{"compound": "Ca2SrCl6", "space_group": "P-31m", "method": "r2SCAN+rVV10", "volume of the conventional unit cell (Z = 1) [Å³]": 259.8, "volume per atom [Å³]": 28.87}
{"compound": "TlAg2PBr6", "space_group": "R-3", "method": "optPBE-vdW", "volume of the conventional unit cell (hexagonal axes) [Å³]": 957.2, "number of atoms in the cell": 30}
{"compound": "Na5NiO4", "space_group": "Pmn21", "method": "PBE+U", "volume of the conventional unit cell (Z = 2) [Å³]": 283.6, "volume per atom [Å³]": 14.18}
{"compound": "Co2S", "space_group": "Fm-3m", "method": "DFT-PBE", "volume of the conventional unit cell [Å³]": 135.7, "number of atoms in the cell": 12}
{"compound": "Pb4Sn4S2Te3Se3", "space_group": "P2/m", "method": "DFT-PBEsol", "volume of the conventional unit cell [Å³]": 456.6, "number of atoms in the cell": 16}
{"compound": "Nb2Fe", "space_group": "P-3m1", "method": "DFT-r2SCAN", "remark": "doubtful: a missing or small moment may come from starting with too little spin, or none", "volume of the conventional unit cell (Z = 2) [Å³]": 91.64, "volume per atom [Å³]": 15.27}
{"compound": "Ga5CoY", "space_group": "P4/mmm", "method": "PET-MAD-S 1.6 (machine-learned potential)", "volume of the conventional unit cell [Å³]": 118.6, "number of formula units Z": 1}
{"compound": "LiRbSe2O7", "space_group": "P-1", "method": "DFT-r2SCAN", "volume of the conventional unit cell (22 atoms) [Å³]": 337.0}